Calculated properties

Within PBE+D3(BJ), S1 Se3 Sn2 [No. 164] is found to have a conventional cell volume of 296.0 Å³ and a number of atoms in the cell of 12.

Ge6 Si1 Sn1 [No. 8] was studied in GFN1-xTB (tight binding), where its conventional cell volume equals 398.8 Å³ and its number of formula units Z equals 2.

Within GGA-PBEsol, Ge4 S1 Se1 Sn4 Te6 [No. 6] is found to have a conventional cell volume of 431.7 Å³ and a number of atoms in the cell of 16.

Within DFT-LDA, Ir1 Ru3 [No. 65] is found to have a conventional cell volume (Z = 2) of 106.6 Å³.

Ag2 Fe1 Sc6 [No. 38] was studied in r²SCAN, where its conventional cell volume equals 381.4 Å³, its number of atoms in the cell equals 18 and its volume per atom equals 21.19 Å³.

C1 Si7 [No. 156] was studied in GFN1-xTB (tight binding), where its conventional cell volume (Z = 1) equals 154.4 Å³.

Co1 Pt4 Ru2 Ti1 [No. 123] was studied in GGA-PBEsol (remark: not the ground state), where its conventional cell volume equals 111.8 Å³, its number of atoms in the cell equals 8 and its volume per atom equals 13.97 Å³.

C14H14BrFO [P1] was studied in r2SCAN+rVV10, where its conventional cell volume equals 584.0 Å³ and its number of formula units Z equals 2.

Within optB88-vdW, Al1 O3 Y1 [No. 167] is found to have a conventional cell volume (hexagonal axes, Z = 6) of 311.8 Å³ and a volume per atom of 10.39 Å³.

Y3Au [Pnma] was studied in GGA-PBEsol, where its conventional cell volume (Z = 4) equals 438.9 Å³ and its volume per atom equals 27.43 Å³.

Within PET-OMat-S (machine-learned potential), Cu2AlGaTe4 [I-4] is found to have a conventional cell volume (16 atoms) of 449.5 Å³ and a volume per atom of 28.09 Å³.

Within vdW-DF, O4 Ti1 V1 [No. 119] is found to have a conventional cell volume (12 atoms) of 139.4 Å³.